According to GGA-PBEsol, CeAu2Ga2 (space group I4/mmm, tetragonal) has a volume of the conventional unit cell of 196.5 Å³, a number of formula units Z of 2 and a volume per atom of 19.65 Å³. At the LDA level, SiGeS2Se2 (space group P1, triclinic) shows a unit-cell volume (6 atoms) of 138.6 Å³.